Computed values

Compound	Space group	Method	Remark	Result
Ta5Mo2Re	P4/mmm, tetragonal	GGA-PBE	-	total spin moment 0.00 μB/formula unit
FeZnSn8	C222, orthorhombic	GGA-PBEsol	another spin order may be lower	total spin moment 0.73 μB/formula unit
ZrSnTe4	P2/m, monoclinic	r²SCAN	-	total magnetic moment per formula unit 0.00 μB
Tl2CaF4	Pbca, orthorhombic	r²SCAN+rVV10	-	total spin moment per formula unit 0.00 μB
ZrTi3C2	R-3m, rhombohedral	r²SCAN	-	net magnetic moment 0.00 μB per formula unit
Mg2HgSe3	Cc	HSE	-	net moment per formula unit 0.00 μB
Cr3ReB2	Fmm2, orthorhombic	r²SCAN	-	total spin moment per formula unit 0.01 μB
CaEuAuN	Cmcm, orthorhombic	r²SCAN	-	magnetic moment 0.00 μB per formula unit
La6As5Se	C2/m, monoclinic	GGA-PBEsol	-	magnetic moment 0.00 μB/formula unit
TiCo	Pm-3m, cubic	r²SCAN	not the ground state; doubtful	total spin moment 0.87 μB per formula unit
Bi2TeF4	R-3m, rhombohedral	r²SCAN	-	magnetic moment 0.00 μB/formula unit
BaCo2In9	P6/mmm	r²SCAN+rVV10	-	net moment per formula unit 0.00 μB
La18OTe35	Pm	r²SCAN	-	total magnetic moment 0.00 μB per formula unit
Sr4BiMoH4	Cmmm, orthorhombic	BEEF-vdW	another spin order may be lower	total spin moment per formula unit 4.84 μB
Nb7B4C4	Immm, orthorhombic	r²SCAN	-	magnetic moment 0.00 μB per formula unit
V7S12	C2/m, monoclinic	r²SCAN+rVV10	-	total spin moment 0.00 μB/formula unit
MnFe4F15	C2/c, monoclinic	r²SCAN+U	-	net moment 4.0 μB/formula unit
Zn7In11Ge7P25	P1, triclinic	r²SCAN	-	total magnetic moment 0.00 μB per formula unit
CoPtO3	Cmmm	HSE	-	net moment 2.0 μB/formula unit
inverse perovskite Yb3PbO	-	r²SCAN	-	magnetic moment 0.00 μB per formula unit
Fe3NiB2	Fmm2, orthorhombic	GGA-PBEsol	-	total spin moment 5.83 μB/formula unit
Sr2MnGe2	Cmcm, orthorhombic	r²SCAN	-	net magnetisation per formula unit 0.00 μB
corundum-type V2O3	R-3c	TM	other calculations of this phase find no net moment	total spin moment 4.0 μB per formula unit
Ag4MoTe4	I-42m, tetragonal	GGA-PBEsol	another spin order may be lower	net magnetisation per formula unit 2.00 μB
CuTa2(P2O7)3	P21/c	r²SCAN+U	-	net magnetic moment 1.00 μB per formula unit
Cr2Pt3	I4/mmm	r²SCAN	doubtful: it relaxed to a cell whose proportions differ from the given one's by over 8%; another spin order may be lower	net magnetisation per formula unit 6.84 μB
4H-gallium selenide	-	r²SCAN+rVV10	-	total magnetic moment 0.00 μB per formula unit
RuCoAgAl	F-43m	r²SCAN	another spin order may be lower	magnetic moment per formula unit 1.96 μB
Ge2Te3	R3	r²SCAN+rVV10	-	magnetic moment 0.00 μB per formula unit
MnPt5As	P4/mmm, tetragonal	r²SCAN	-	net moment per formula unit 4.73 μB
Zr5Os	Pmmn, orthorhombic	r²SCAN+rVV10	-	net magnetisation per formula unit 0.00 μB
TlFe3Te3	P6_3/m, hexagonal	GGA-PBE	-	net moment per formula unit 6.15 μB